Simulation summary

Heusler ScPt2Sn
functional: PET-OMat-S (machine-learned potential)
lowest optical-branch frequency at the BZ center (negative for an imaginary mode): 14.60 1/cm

orthorhombic IrPSe in Pca21, orthorhombic
functional: rev-vdW-DF2
formation enthalpy: -0.7 eV per atom

hexagonal Co3Cu in P63/mmc, hexagonal
functional: r2SCAN meta-GGA
density: 9.11 g/cm³
energy above the convex hull of competing phases: 84 meV/atom
E_coh: 4.43 eV per atom
electronic density of states at the Fermi level N(EF): 0.64 per eV per atom

BaI4 in P21
functional: r2SCAN+rVV10
volume per atom: 44 Å³/atom

CaSiP in Cmcm
functional: r2SCAN meta-GGA
formation enthalpy: -0.7 eV per atom

tetragonal CaAlSi in I41md, tetragonal, temperature: 300
functional: self-consistent phonons (a learned potential corrected by PBEsol, on DFT's structure as the potential relaxed it when warm)
lowest static phonon frequency in the supercell at 300 K from SCPH with a PBEsol-corrected machine-learning potential: 32 1/cm
static frequency ω of the lowest-lying unit-cell-doubling phonon at T = 300 K by SCPH on a PBEsol-corrected potential: 34 1/cm
static SCPH frequency of the lowest Γ-point optical mode at 300 K with a PBEsol-corrected potential: 120 1/cm
anharmonicity score σ^A at T = 300 K from SCPH using an ML potential corrected to PBEsol: 0.24
volume per atom at 300 K (SCPH, PBEsol-corrected ML potential): 21.78 Å³/atom
phonon free energy Fph (300 K, SCPH, PBEsol-corrected machine-learning force field): -3.3 meV/atom

Ti3O4 in Fd-3m, double counting: fixed, kelvin: 600
functional: PBEsol+DMFT at 600 K with a fixed double counting
magnetic-ion contribution to the states at the poorer edge of the DMFT gap (0 if there is no gap or a wide band sets it): 0.0 %

KNaTa2O6 in R-3
functional: r2SCAN meta-GGA
shear modulus G: 40 GPa
modulus of elasticity in tension: 104 GPa

Na2MgHgSn2 in P4/mmm
functional: r2SCAN+rVV10
integrated solar absorptance A_sol of an optically flat surface: 24 %
−Re(ε)/Im(ε) at a wavelength of 633 nm: 1.20
reflectance at 633 nm: 76 %
light transmittance τv of a layer of thickness 10 nm under daylight illumination: 32 %
reflectivity difference ΔR between polarisations at λ = 633 nm: 25 points

triclinic Tl2Se3(PF6)2 in P-1, triclinic
functional: r2SCAN+rVV10
density: 4.70 g/cm³
energy above the convex hull of competing phases: 24 meV/atom
E_coh: 3.89 eV per atom

triclinic LiHgMoO4 in P-1, triclinic
functional: r2SCAN meta-GGA
density: 5.45 g/cm³
energy above the convex hull of competing phases: 18 meV/atom
E_coh: 4.54 eV per atom

rhombohedral RbBiHf2O6 in R3, rhombohedral
functional: r2SCAN meta-GGA
ε∞: 4.49
minimum optical phonon frequency at q = 0: 61 1/cm
highest Γ-point phonon frequency including LO–TO splitting: 821 1/cm

Ca2ReTcO6 in P21/c
functional: r2SCAN meta-GGA
density: 6.57 g/cm³
E_coh: 5.88 eV per atom

cubic CsLi3TiS4 in P-43m, cubic
functional: r2SCANh
formation enthalpy: -1.6 eV per atom

LiF in Fm-3m
functional: DFT (PBEsol)
αK_T (PBEsol, 300 K): 7.45 MPa/K

tetragonal Fe2PCl in P4mm, tetragonal, freestanding sheet, number of layers: 1
functional: rev-vdW-DF2
remark: doubtful
cleavage energy Ecl: 0.4 J m⁻²